Calculated properties

hexagonal SrPdAg₄ (P6̄m2) by optB86b-vdW → enthalpy of formation -0.27 eV per atom
rhombohedral CsNb₆Sb₆ (R3̄m) by r²SCAN+rVV10 → enthalpy of formation -0.36 eV per atom
Zr8Co2CuNi (P422) by DFT-r2SCAN → enthalpy of formation -0.19 eV per atom
tetragonal Sc₄Rh₅Zn (P4/mmm) by DFT-r2SCAN → enthalpy of formation -0.98 eV per atom
orthorhombic Ge₂C₃ (Imma) by DFT-PBEsol → enthalpy of formation 0.83 eV per atom
hexagonal Ti₃Pt₂In₃ (P6̄2m) by DFT-r2SCAN → enthalpy of formation -0.64 eV per atom
Ti2Sb (I4/mmm) by DFT-r2SCAN → enthalpy of formation -0.55 eV per atom
spinel CdCr2Se4 (Fd-3m) by OFR2 → enthalpy of formation -0.69 eV per atom
tetragonal LaRhPtSn₂ (P4/nmm) by DFT-r2SCAN → enthalpy of formation -0.92 eV per atom
rhombohedral Na₂MnTeO₆ (R3), ferromagnetically ordered by DFT-r2SCAN → enthalpy of formation -1.80 eV per atom
tetragonal ScTaGe (P4/nmm) by DFT-r2SCAN → enthalpy of formation -0.67 eV per atom
trigonal TeSe₂ (P3̄m1) by r²SCAN+rVV10 → enthalpy of formation 0.00 eV per atom
tetragonal Rb₂YbMgAs₂ (P4̄m2) by r²SCAN+rVV10 → enthalpy of formation -0.93 eV per atom
trigonal YTaN₂ (P3m1), P3m1 chemical order, 38% hetero-pairs by SCAN+rVV10 (remark: doubtful: it includes the strain energy of another functional's geometry) → enthalpy of formation -1.58 eV per atom
trigonal Na₃Li₄Sn₂ (P3̄m1) by DFT-r2SCAN → enthalpy of formation -0.31 eV per atom
HfZrGeO6 (P3m1) by DFT-PBEsol → enthalpy of formation -2.73 eV per atom